Calculated properties

pyrochlore Hg2Ta2O7; r2SCANh; high-frequency relative permittivity 5.62; min ω_opt(Γ) 45 1/cm; maximum phonon frequency ω_max at Γ (with NAC) 920 1/cm
SrNb2V2O11 (space group R-3m); HSE06; high-frequency relative permittivity 4.18; real part of the refractive index 2.04; birefringence Δn 0.126; reflectivity below the band gap 0.118; αel 29.5 Å³ per formula unit
La3NSe3 (space group Pnma); HSE06; high-frequency relative permittivity 6.70; real part of the refractive index 2.59; birefringence Δn 0.018; reflectivity below the band gap 0.196; αel 28.8 Å³ per formula unit
YOF (space group Fddd); HSE06; high-frequency relative permittivity 2.93; real part of the refractive index 1.71; birefringence Δn 0.042; reflectivity below the band gap 0.069; αel 4.03 Å³ per formula unit [experimental value: YOF (orthorhombic): refractive index = 1.76 (at 589 nm)]
hexagonal WTe2 (space group P-6m2); r2SCAN and r2SCAN+rVV10; high-frequency relative permittivity 13.5; ionic dielectric constant 0.64; real part of the refractive index 3.68; birefringence Δn 1.536; reflectivity below the band gap 0.328; αel 15.4 Å³ per formula unit
tetragonal Rb2Sn4TeBr8 (space group I4/m); HSEsol; high-frequency relative permittivity 4.49; min ω_opt(Γ) 16 1/cm; maximum phonon frequency ω_max at Γ (with NAC) 185 1/cm
tetragonal Ba3Zr2O7 (space group I4/mmm); r2SCAN; high-frequency relative permittivity 4.27; min ω_opt(Γ) 67 1/cm; maximum phonon frequency ω_max at Γ (with NAC) 678 1/cm
cubic Pb7SnTe8 (space group Fm-3m); r2SCAN and r2SCAN+rVV10; high-frequency relative permittivity 25.5; real part of the refractive index 5.05; birefringence Δn 0.000; reflectivity below the band gap 0.448; αel 115 Å³ per formula unit; highest longitudinal-optic (LO) polar mode frequency 120 1/cm
triclinic Na4PuO4(OH)3·2H2O (space group P-1); r2SCAN and HSE06; high-frequency relative permittivity 2.46; ionic dielectric constant 2.97; real part of the refractive index 1.57; birefringence Δn 0.056; reflectivity below the band gap 0.049; αel 17.8 Å³ per formula unit
orthorhombic BeAl2O4 (space group Pnma); LDA; high-frequency relative permittivity 3.15
hexagonal SrScSi4N7 (space group P63mc); HSE06; high-frequency relative permittivity 4.69; real part of the refractive index 2.17; birefringence Δn 0.002; reflectivity below the band gap 0.136; αel 19.1 Å³ per formula unit
Bi2AlSe2BrCl4 (space group P-1); r2SCAN and r2SCAN+rVV10; high-frequency relative permittivity 5.63; ionic dielectric constant 11.7; real part of the refractive index 2.37; birefringence Δn 0.546; reflectivity below the band gap 0.166; αel 40.1 Å³ per formula unit
monoclinic Ag2Ga2Te3Se (space group C2); HSEsol; high-frequency relative permittivity 8.58; min ω_opt(Γ) 34 1/cm; maximum phonon frequency ω_max at Γ (with NAC) 250 1/cm
monoclinic ScWN3 (space group P21/m); HSE06; high-frequency relative permittivity 6.73; real part of the refractive index 2.59; birefringence Δn 0.236; reflectivity below the band gap 0.197; αel 10.9 Å³ per formula unit
triclinic Ti2O(PO4)2 (space group P-1); HSE06; high-frequency relative permittivity 2.88; real part of the refractive index 1.70; birefringence Δn 0.108; reflectivity below the band gap 0.067; αel 18.2 Å³ per formula unit
triclinic Sr3Ga3N5 (space group P-1); HSE06; high-frequency relative permittivity 5.27; real part of the refractive index 2.30; birefringence Δn 0.046; reflectivity below the band gap 0.155; αel 23.6 Å³ per formula unit
trigonal Ca2VO3 (space group P-3m1); HSE06, on the structure from r2SCAN; high-frequency relative permittivity 4.08
orthorhombic Ba2ZrO4 (space group Pbam); r2SCAN (remark: has imaginary modes); high-frequency relative permittivity 4.12; real part of the refractive index 2.03; birefringence Δn 0.069; reflectivity below the band gap 0.116; αel 14.5 Å³ per formula unit; highest longitudinal-optic (LO) polar mode frequency 597 1/cm
monoclinic Y2ZnO4 (space group C2/m); r2SCANh; high-frequency relative permittivity 3.61; min ω_opt(Γ) 57 1/cm; maximum phonon frequency ω_max at Γ (with NAC) 758 1/cm
Suzuki-type Li6MgBr8; HSE06; high-frequency relative permittivity 3.20; real part of the refractive index 1.79; birefringence Δn 0.000; reflectivity below the band gap 0.080; αel 33.4 Å³ per formula unit
orthorhombic Cs2PdAs2 (space group Cmcm); HSE06; high-frequency relative permittivity 6.75; real part of the refractive index 2.60; birefringence Δn 0.638; reflectivity below the band gap 0.197; αel 26.0 Å³ per formula unit
orthorhombic Sr2Sn (space group Pnma); r2SCAN; high-frequency relative permittivity 13.4; ionic dielectric constant 10.3; real part of the refractive index 3.66; birefringence Δn 0.123; reflectivity below the band gap 0.326; αel 22.1 Å³ per formula unit
orthorhombic SrTm2O4 (space group Pnma); r2SCAN; high-frequency relative permittivity 3.82; ionic dielectric constant 13.0; real part of the refractive index 1.95; birefringence Δn 0.045; reflectivity below the band gap 0.104; αel 11.3 Å³ per formula unit
tetragonal CuInGeS4 (space group I-4); r2SCAN; high-frequency relative permittivity 6.73